Simulation summary

Te3SeO12 (space group P4/m, tetragonal) was studied in MACE-MPA-0 (machine-learned potential), where its unit cell volume (16 atoms) equals 206.1 Å³.